Calculated properties

Task: estimate the r2SCAN meta-GGA result for DyFe₂Al₁₀ (space group Cmcm).
Answer: volume of the conventional unit cell 794.6 Å³, number of formula units Z 4 and volume per atom 15.28 Å³